With r2SCAN, we obtain for orthorhombic Lu2Y3Ge5 (lutetium yttrium germanide) (space group Cmcm, #63) a total magnetic moment of 0.00 μB/formula unit.
With r2SCAN, we obtain for NbO2 (space group I41/a) a total magnetic moment of 0.00 μB/formula unit.